Computed values

We ran RPA+ on HSE06's orbitals on diffusion of interstitial copper in aluminum arsenide (AlAs) (singly positive) and found that its three-dimensional diffusion barrier is 0.38 eV.

When Sc₃HfSb₄ (Cmmm, no. 65) is calculated with r2SCAN+rVV10, the second-order elastic constant C11 is 139 GPa, the second-order elastic constant C12 is 25.2 GPa, the second-order elastic constant C13 is 76.2 GPa, the second-order elastic constant C22 is 192 GPa, the second-order elastic constant C23 is 24.9 GPa and the second-order elastic constant C33 is 139 GPa.

We ran r2SCAN+U on RaNi₃V₂O₈(OH)₂ (R-3m, no. 166) and found that its electron occupation of the 1s subshell per hydrogen atom is 0.3 and its normalized first moment of the occupied H 1s projected density of states about the VBM is -7.01 eV.

When C₆H₁₃N₃O₂S (P-1, no. 2) is calculated with r2SCAN+rVV10, the energy separation between the two highest valence bands is 0.08 eV.

When K3Tl3AgBr8 (C2/m) is calculated with r2SCAN+rVV10, the ΔEf is -1.2 eV atom⁻¹.

When TiRh₂In (P4/mmm, no. 123) is calculated with PET-MAD-S 1.6 (machine-learned potential) (remark: doubtful: it relaxed to a cell whose proportions differ from the given one's by over 8%), the minimum optical phonon frequency ω_min at the Γ point (imaginary modes negative) is 87.14 cm⁻¹.

We ran r2SCAN, for the best-conducting or the mean polarisation on Ba₃Ru₂O₇ (I4/mmm, no. 139) and found that its energy of the lowest-lying plasmon mode for the most conducting or the mean polarization is 1.42 eV.

When InHf₄N₃ (P6₃/mmc, no. 194) is calculated with r2SCAN meta-GGA, the ρλ along the worst axis is 28.9 ×10⁻¹⁶ Ω m².

We ran r2SCAN+U on NaLi₃CrSbO₆ (C2, no. 5) and found that its b-axis hole effective mass is 5.0 m0, its hole eff. mass (19° from a) is 14 m0 and its hole effective mass at 19° from the normal to the ab plane is 19 m0.

We ran r2SCAN meta-GGA on BaLa₅S₈ (I-4, no. 82) and found that its ΔEf is -2.5 eV atom⁻¹.

We ran r2SCAN meta-GGA on Nb₂Pd₈As (Immm, no. 71) and found that its EFG tensor eigenvalue Vzz for Nb is -6.95 ×10²¹ V/m², its quadrupole asymmetry parameter for niobium is 0.43, its magnitude of the Nb quadrupole coupling constant is 53.8 MHz, its highest Nb NQR frequency is 8.83 MHz, its EFG tensor eigenvalue Vzz for As is 12.8 ×10²¹ V/m² and its quadrupole asymmetry parameter for arsenic is 0.37.

We ran r2SCAN meta-GGA on Cu₃TaTeS₃ (R3m, no. 160) (at 600 K) and found that its κ_lat (a axis) is 2.0 W/m-K, its lattice thermal conductivity along the b axis is 2.0 W/m-K and its lattice thermal conductivity κl in the c direction is 2.0 W/m-K.

We ran r2SCAN meta-GGA on Hf₆RuTe₂ (P-62m, no. 189) and found that its average partial charge on hafnium by Bader partitioning is 0.97 e, its average partial charge on ruthenium by Bader partitioning is -2.40 e and its average partial charge on tellurium by Bader partitioning is -1.70 e.

When SrNiRuSiGe (C2221) is calculated with rSCAN, the calculated electronic band gap is 0.0 eV.

We ran r2SCAN meta-GGA on Cu₈Zn (I4/mmm, no. 139) and found that its mean atomic volume is 12 Å³/atom.

When Po₂Se₃ (C2/m, no. 12) is calculated with r2SCAN+rVV10, the spectral extent of optical hyperbolicity is 0.77 eV and the ⟨ε2^inter⟩ (800–2500 nm) is 28.

We ran r2SCAN meta-GGA on LiGa (Fd-3m, no. 227) and found that its Drude plasma energy is 2.0 eV, its root-mean-square Fermi velocity is 0.45 ×10⁶ m/s, its Allen–Dynes logarithmically averaged phonon energy is 14 meV, its α²F(ω)/ω-weighted RMS phonon energy is 21 meV, its electron-phonon coupling constant λ times mean square phonon energy is 100 meV² and its phonon energy ħω where cumulative λ(ω) reaches λ/2 is 19 meV.

We ran r2SCAN meta-GGA on Zr₃Ru₂Pt (P4/mmm, no. 123) and found that its shear modulus G is 56.8 GPa, its modulus of elasticity is 155 GPa, its Poisson ratio is 0.36, its calculated density is 10.5 g/cc, its bulk modulus B is 186 GPa and its universal anisotropic index is 0.26.

We ran r2SCAN meta-GGA on SrCoRuSi2 (I-4m2) and found that its second-order elastic constant C11 is 217 GPa, its second-order elastic constant C12 is 75.5 GPa, its second-order elastic constant C13 is 43.6 GPa, its second-order elastic constant C33 is 82.1 GPa, its second-order elastic constant C44 is 72.9 GPa and its second-order elastic constant C66 is 98.4 GPa.

We ran DFT-LDA on SiGe₄C (P3m1, no. 156) (at 1.5 GPa) and found that its minimum optical phonon frequency ω_min at the Γ point (imaginary modes negative) is 66.65 cm⁻¹.

We ran r2SCAN+rVV10 shifted to the HSE06 gap on PuSe₂Br₂ (P-1, no. 2) and found that its calculated onset energy in excess of the band gap Eg is 0.15 eV, its direct absorption onset at α = 10 μm⁻¹ is 1.35 eV, its α at 589 nm (direct transitions only) is 14 per μm and its maximum theoretical PV efficiency for a 0.5-micrometer-thick absorber (direct absorption only) is 26.3 %.

We ran r2SCAN+rVV10 on a (11-1)-oriented Cu₂In₂TeS₃ surface (C2, no. 5) and found that its E_surf is 0.6 J m-2.

We ran r2SCAN meta-GGA on Ca2Co2Rh3B4 (Fmmm) and found that its calculated electronic band gap is 0.0 eV.

We ran DFT (PBEsol) on Sr₂AuSb (P4/mmm, no. 123) and found that its intrinsic resistivity at 300 K is 47 micro-ohm cm.

We ran r2SCAN with HSE06 band edges on H-terminated diamond (111) covered by Hf₂Cu (remark: this method failed its lab check) and found that its n-type Schottky barrier is 4.71 eV and its p-type Schottky barrier is 0.59 eV.

We ran r2SCAN+rVV10 on Cs₄RbKBi₂ (P-6m2, no. 187) and found that its calculated electronic band gap is 0.2 eV.

When a (210)-oriented TcP surface (Pnma, no. 62) is calculated with r2SCAN meta-GGA, the E_surf is 1.7 J m-2.

We ran r2SCAN meta-GGA on ZnPdTeO₆ (P-31c, no. 163) and found that its second-order elastic constant C11 is 316 GPa, its second-order elastic constant C12 is 133 GPa, its second-order elastic constant C13 is 87.0 GPa, its second-order elastic constant C33 is 169 GPa, its second-order elastic constant C44 is 45.7 GPa and its second-order elastic constant C15 is -20.0 GPa.

We ran r2SCAN+rVV10 on cubic KMgF₃ (100)/cubic AlP (100) and found that its ideal work of separation (W_sep) is 1.01 J m-2, its minimum atom–atom distance between film and substrate is 1.82 angstrom and its interface dipole is -1.36 eV.

When EuNi₂Ge₂ (I4/mmm, no. 139) is calculated with r2SCAN meta-GGA, the magnitude of the Ni quadrupole coupling constant is 0.201 MHz, the highest Ni NQR frequency is 0.101 MHz, the EFG tensor eigenvalue Vzz for Ge is 9.27 ×10²¹ V/m², the quadrupole asymmetry parameter for germanium is 0.00, the magnitude of the Ge quadrupole coupling constant is 43.9 MHz and the highest Ge NQR frequency is 7.32 MHz.

We ran r2SCAN meta-GGA on BaAlNbO₅ (C2/c, no. 15) and found that its E_above_hull is 56 meV/atom, its atomization energy per atom is 6.45 eV atom⁻¹ and its calculated density is 4.96 g/cc.

When R3m NiS(10-11) on P63/mmc Ti3Al(0001), fit 2 is calculated with r2SCAN+rVV10, the minimum atom–atom distance between film and substrate is 2.31 angstrom.